DFT results

[PBE0] calcium fluoride in Fm-3m, cubic, La substituting for Ca adjacent to an interstitial H atom (La(Ca)–H(i)) (remark: La_Ca–H_i(+2) is lower with its parts further apart): association energy (positive = bound) for La(Ca)¹⁺ + H(i)¹⁺ → (La(Ca)-H(i))²⁺ = -1.26 eV